| Compound | Space group | Method | Result |
|---|---|---|---|
| BiNaRbF6 | #163 | r²SCAN shifted to the HSE06 gap | refractive index at long wavelengths 1.48; electronic permittivity 2.18; refractive index at 589 nm 1.50; birefringence at long wavelengths 0.017 |
| OsCs2O4 | #63 | r²SCAN+rVV10 shifted to the HSE06 gap | refractive index at long wavelengths 1.80; electronic permittivity 3.22; refractive index at 589 nm 1.86; birefringence at long wavelengths 0.035; birefringence at 589 nm 0.039; onset of direct absorption at 1 per μm 2.66 eV |